When SrCuZn2Ga (Imm2) is calculated with HSE12+SOC, the cell volume V (Z = 2) is 202.2 Å³.

We ran SevenNet-l3i5 (machine-learned potential) on Ba2Co3IrCu2 (Pm) and found that its cell volume is 164.2 Å³ and its number of atoms in the cell is 8.